Calculated properties

TiRhAuZn (space group #99) by r2SCAN → real relative permittivity (n² − k²) at 633 nm -3.4, imaginary dielectric function ε_2(633 nm) 17
Y5SnTe4 (space group #87) by r2SCAN → volume per atom 29.6 A^3/atom
Nb7Bi (space group Pm-3), (111) surface by r2SCAN → specific surface energy 2.19 J m-2
Ca3CdO4 (space group #166) by SevenNet-0 (machine-learned potential) → C44 52.19 GPa, Voigt-Reuss-Hill Poisson ratio ν_VRH 0.278, polycrystalline longitudinal elastic wave velocity v_l 6.517 km s⁻¹, transverse wave speed c_T in a polycrystalline solid 3.614 km s⁻¹, Debye temperature from elastic wave velocities 497.0 K